{"compound": "VIn3O6", "space_group": "R-3, #148", "method": "DFT (r2SCAN)", "net spin moment [μB/atom]": 0.20}
{"compound": "W6ThLa3O24", "space_group": "P1, #1", "method": "hybrid DFT (HSE06)", "net spin moment [μB/atom]": 0.00}
{"compound": "BeZn2MgS4", "space_group": "I-42m, #121", "method": "r2SCAN+rVV10", "net spin moment [μB/atom]": 0.00}
{"compound": "ZnCdTeSe", "space_group": "R3m, #160", "method": "r2SCAN+rVV10", "net spin moment [μB/atom]": 0.00}
{"compound": "BTe2O4F3", "space_group": "Pc, #7", "method": "HSE06+D3", "net spin moment [μB/atom]": 0.00}
{"compound": "CmPd3", "system": "(111) slab, about 7 Å thick, with Pb for the outermost Cm", "method": "HISS", "net spin moment [μB/atom]": 0.60}
{"compound": "Co6MgSi6", "space_group": "P6/mmm, #191", "method": "DFT (r2SCAN)", "net spin moment [μB/atom]": 0.00}
{"compound": "FeN", "space_group": "I4/mmm, #139", "method": "PBEsol+SOC", "net spin moment [μB/atom]": 0.00}